First-principles data

[DFT-PBEsol] Co-Ni compound Co3Ni2 in P4/mmm: cell volume = 104.1 Å³, number of atoms in the cell = 10
[BEEF-vdW] niobium indium carbide in R3m: unit cell volume (hexagonal axes) = 192.0 Å³, number of atoms in the cell = 12
[DFT-r2SCAN] magnesium germanium nitride in R3m: unit-cell volume (hexagonal axes, Z = 3) = 143.1 Å³
[DFT-r2SCAN] GeSiO4 in P21: cell volume V (12 atoms) = 173.5 Å³
[BEEF-vdW] Mg-Rh compound Mg2Rh in I4/mcm: volume of the unit cell (12 atoms) = 228.4 Å³
[DFT-r2SCAN] Zr-Ir-In compound Zr2Ir3In2 in R3m: unit cell volume (hexagonal axes, Z = 3) = 397.3 Å³
[r²SCAN-L] rock-salt TiC in Fm-3m: cell volume V (Z = 4) = 81.30 Å³
[DFT-r2SCAN] rhodium palladium hydride (Rh2PdH2) in I4/mmm: volume of the unit cell (10 atoms) = 95.40 Å³
[PET-OMAD-S (machine-learned potential)] Ag5Cu in P4/mmm: volume of the unit cell (6 atoms) = 94.50 Å³
[PET-MAD-S 1.6 (machine-learned potential)] Ba2SrP2O8 in R-3m: conventional cell volume (hexagonal axes, Z = 3) = 551.8 Å³
[DFT-PBE] Pb5Ge2Si5 in P3m1: unit cell volume (Z = 1) = 341.2 Å³
[DFT-PBEsol] Ba2IrRh3Ga10 in Cm: cell volume V = 610.2 Å³, number of formula units Z = 2, volume per atom = 19.07 Å³
[r²SCAN+rVV10] indium zirconium sulfide (In2ZrS5) in P-3m1: cell volume V (8 atoms) = 181.7 Å³, volume per atom = 22.71 Å³
[r²SCAN+SOC] ordered Ga0.5Al1.5PBi in R3m: conventional cell volume (hexagonal axes, 24 atoms) = 621.5 Å³, volume per atom = 25.89 Å³
[r²SCAN+U] TiVO2 in Pbcm: unit cell volume (16 atoms) = 161.6 Å³
[PET-OMAD-S (machine-learned potential)] Si13C in Imm2: cell volume V = 513.1 Å³, number of atoms in the cell = 28, volume per atom = 18.33 Å³
[DFT-r2SCAN] strontium niobium molybdenum telluride (SrNbMo2Te3) in Pm: unit cell volume (14 atoms) = 362.3 Å³
[MS-B86bl] NaCsSeO4 in I-4: cell volume (14 atoms) = 352.0 Å³, volume per atom = 25.14 Å³
[r²SCAN+rVV10] cesium palladium arsenide (Cs2PdAs2) in Cmcm: volume of the unit cell (20 atoms) = 676.8 Å³
[SevenNet-l3i5 (machine-learned potential)] Ba2CuNi3P8 in P-4m2: volume of the conventional unit cell (Z = 1) = 256.1 Å³
[DFT (LDA)] Pd-Pt-Ni compound PdPtNi2 in P4/mmm (remark: doubtful): volume of the conventional unit cell (Z = 1) = 49.52 Å³
[OFR2] Li5PSe in P4/mmm: cell volume (Z = 1) = 103.0 Å³
[rev-vdW-DF2] MoReSTe3 in P3m1: unit cell volume (6 atoms) = 140.1 Å³, volume per atom = 23.35 Å³
[r²SCAN+rVV10] C14H16N2O2 in P2_1: volume of the unit cell = 601.8 Å³, number of formula units Z = 2